Computed values

SrPtSi₂Ge (space group I4mm) was studied in PBEsol, where its C33 equals 172.9 GPa, its C44 equals 56.21 GPa, its Γ-point frequency of the computational cell's topmost phonon branch equals 334.4 cm^-1, its ν (Hill average) equals 0.287, its polycrystalline longitudinal sound velocity equals 4.805 km s⁻¹ and its aggregate shear-wave velocity VS equals 2.626 km s⁻¹.
In₃AlP₄ (space group I4̄2m) was studied in PBEsol, where its C33 equals 102.0 GPa, its C44 equals 46.79 GPa, its ν (Hill average) equals 0.288, its theoretical Vickers hardness (Hv, empirical model) equals 5.328 GPa, its polycrystalline longitudinal sound velocity equals 5.261 km s⁻¹ and its aggregate shear-wave velocity VS equals 2.871 km s⁻¹.